Simulation summary

HgK4P2 (R-3m, #166) / r2SCAN+rVV10 / hole mass (in the ab plane) 2.9 m_e / hole mass (along c) 16 m_e
BeZnTe2 (I-42d, #122) / diffusion Monte Carlo on cohesion (with LDA's fixed nodes) / cohesive energy by diffusion Monte Carlo 2.87 eV per atom
VTaO4 (I41md, #109) / r2SCAN+U / elastic constant (C11) 495 GPa / elastic constant (C12) 33.0 GPa / elastic constant (C13) 156 GPa / elastic constant (C33) 404 GPa / elastic constant (C44) 96.8 GPa / elastic constant (C66) 48.1 GPa
Ru2CaP2 (I4/mmm, #139) / HSE06 + spin-orbit coupling / undoped Seebeck coefficient (300 K) -1 μV/K / undoped Seebeck coefficient (600 K) -2 μV/K / undoped Seebeck coefficient (900 K) -2 μV/K
CoBaSi (P4/nmm, #129) / r2SCAN+rVV10 / exfoliation energy 41.4 meV/Å² / exfoliation energy 106 meV/atom / layer states at Fermi level 0.63 per eV per atom / layer work function 2.73 eV / layer net moment 0.49 μB per formula unit
Ga2SbP (I-42d), holes / r2SCAN + spin-orbit coupling (remark: The undoped crystal's own electrons and holes change the coefficient by 10 μV/K or more up to 10¹⁸ per cm³ at 900 K, and the second set's often at heavier doping and lower temperature too. Those values hang on the gap, and on giving electrons and holes the same relaxation time. r2SCAN usually makes a gap too narrow. HSE06 gives these bands a gap of 1.53 eV) / Seebeck coefficient at 900 K (doping 1e+18 per cm³) 603 μV/K / Seebeck coefficient at 900 K (doping 1e+19 per cm³) 420 μV/K / Seebeck coefficient at 900 K (doping 1e+20 per cm³) 238 μV/K / Seebeck coefficient at 900 K (doping 1e+21 per cm³) 105 μV/K
Sc3AmB4O12 (C2, #5) / r2SCAN shifted to the HSE06 gap / onset of direct absorption at 1 per μm 3.60 eV / calculated onset above band gap 0.04 eV / onset of direct absorption at 10 per μm 7.67 eV / direct absorption at 589 nm 0.00 per μm / efficiency of an ideal solar cell 0.5 μm thick by direct absorption 0.5 %
VCrRbO3F3 (P21/m, #11) / hybrid DFT (HSE06) / formation energy -2.72 eV/atom
AlGa6In (Amm2, #38) / DFT (r2SCAN) / field gradient Vzz (In) -5.26 ×10²¹ V/m² / field gradient's asymmetry (In) 0.16 / quadrupole coupling size (In) 98.2 MHz / highest NQR line (In) 16.3 MHz / field gradient Vzz (Al) -0.42 ×10²¹ V/m² / field gradient's asymmetry (Al) 0.10
Nb3YO6 (P6322, #182), He at an interstitial site / DFT (r2SCAN) / binding energy of one added He atom -0.48 eV / volume that one added He atom takes up 2.2 Å³ / change of the cell's net moment with one He atom added 0.00 μB
Lu2Ge2O7 (P41212) / DFT (r2SCAN) / shear modulus 68.9 GPa / Young's modulus 180 GPa / Poisson ratio 0.31 / density 7.29 g/cm³ / hydrostatic bulk modulus 157 GPa / universal anisotropy index 0.47
OsO2F4 (P61, #169), (0001)-plane biaxial strain: +1.5% / r2SCAN+D3(BJ) / strain normal to the (0001) plane -0.484 %